First-principles data

When S$_{7}$Sb$_{2}$Ta$_{2}$ in Imm2, orthorhombic (at 600 K) is calculated with r2SCAN+rVV10, the percentage ratio of third-order to harmonic forces under classical thermal sampling is 21, the percent of heat-carrying phonon scattering due to four-phonon processes is 20 and the coherence contribution to lattice thermal conductivity in percent is 11.